{"formula": "rock-salt PbSe", "sg": "No. 225", "measured": "band gap = 0.28 eV (300 K)", "xc": "evGW0@r²SCAN", "calculated band gap [eV]": 0.6}